Simulation summary

Formula, Symmetry, Functional, V/N [Å³/atom]
AlPd3, P6_3/mmc, OFR2, 14.3